First-principles data

| Formula | Space group | Theory | V_zz(Br) [×10²¹ V/m²] | η_Q(Br) | Br NQCC (absolute value) [MHz] | Position of the highest-frequency peak in the bromine NQR spectrum [MHz] |
|---|---|---|---|---|---|---|
| CeSe2Br2 | C2/m | r²SCAN+rVV10 | -8.19 | 0.80 | 61.1 | 33.7 |